Calculated properties

| Crystal | Space group | System | Method | Remark | Result |
|---|---|---|---|---|---|
| Pt2Si | P-62m | Si 2p core level, reference: silicon, in space group 227 | DFT (r2SCAN) | - | Fermi-referenced EB 100.09 eV; core-electron binding energy shift (ΔCEBE) 1.30 eV; initial-state contribution to the binding energy shift 1.49 eV; final-state part of the XPS binding energy shift -0.19 eV |
| Y8SiP3Se4 | R-3m | - | DFT (r2SCAN) | - | heat of formation -1.9 eV per atom |
| LiSr2AgO4 | P4/mmm | [001] axis strained uniaxially by -1.5% | hybrid DFT (HSE06) | - | lowest zone-center optical phonon frequency (negative if imaginary) 101.9 cm⁻¹ |
| VNi12Sn3 | P4/mmm | - | DFT (r2SCAN) | - | partial DOS of V 3d states at EF per eV and V atom 0.45; partial DOS of Ni 3d states at EF per eV and Ni atom 0.26; partial DOS of Sn 5s states at EF per eV and Sn atom 0.004; partial DOS of Sn 5p states at EF per eV and Sn atom 0.20 |
| Ir3Ge2 | Cmcm | - | DFT (r2SCAN) | - | shear modulus 99 GPa; E 263 GPa |
| SrNb5O8 | P4/m | - | DFT (r2SCAN) | - | DOS at the Fermi level 0.13 per eV per atom |
| AlPO4 | Cmmm | - | TASK | - | computed Eg^dir 5.162 eV |
| ScSnSbTe4 | R3m | - | DFT (LDA) | - | computed band-gap energy 0.5 eV |
| TiWCu | P4/nmm | - | AM05 | - | density of states N(E) averaged over approximately EF ± 0.2 eV 0.519 states/eV per atom |
| Ba2MgSeO6 | Fm-3m | holes | r²SCAN with spin–orbit coupling | - | max. power factor/τ (T = 300 K) 34 ×10¹⁰ W/(m K² s); max. power factor/τ (T = 600 K) 56 ×10¹⁰ W/(m K² s); max. power factor/τ (T = 900 K) 64 ×10¹⁰ W/(m K² s) |
| Tl6Si2O7 | P-3 | neutral oxygen monovacancy (V_O), oxygen-rich environment | r²SCAN+rVV10 | - | E_f 5.0 eV |
| Y3Sc2Ga3O12 garnet | - | T = 600 K | DFT (r2SCAN) | - | percentage ratio of third-order to harmonic forces under classical thermal sampling 21; percentage of the inverse lifetime of heat-carrying phonons due to four-phonon collisions 7 |
| V6CN5 | Amm2 | - | PET-MAD-S 1.6 (machine-learned potential) | without LO-TO splitting | highest-frequency Γ mode without LO–TO splitting 756 cm⁻¹ |
| Cu2InAlS4 | I-4 | electrons | HSE06 with spin–orbit coupling | - | max. power factor/τ (T = 300 K) 1.9 ×10¹⁰ W/(m K² s); max. power factor/τ (T = 600 K) 5.1 ×10¹⁰ W/(m K² s); max. power factor/τ (T = 900 K) 8.9 ×10¹⁰ W/(m K² s) |
| Ba5SeS4 | Immm | - | hybrid DFT (HSE06) | - | computed band-gap energy 3.0 eV |
| BaSrRh2Si2 | P4mm | - | r²SCAN+rVV10 | - | resistivity × MFP, worst axis 30.4 ×10⁻¹⁶ Ω m² |